Crystal, Space group, Method, Result
MgVS2, P4/mmm, r²SCAN+rVV10, volume of the conventional unit cell 66.96 Å³; number of formula units Z 1
IrSn₂ intermetallic, Fm3̄m, "MACE-MPA-0 (a learned potential that was trained on PBE), at its own relaxed structure and not DFT's", volume of the conventional unit cell 261.7 Å³; number of atoms in the cell 12; volume per atom 21.81 Å³
rubidium germanium triiodide (RbGeI₃), Pm3̄m, PET-MAD-S 1.6 (machine-learned potential), volume of the conventional unit cell (Z = 1) 206.1 Å³
Ra₈HfZr₇O₂₄ (radium hafnium zirconium oxide), I4/mmm, DFT-r2SCAN, volume of the conventional unit cell (80 atoms) 1221 Å³; volume per atom 15.26 Å³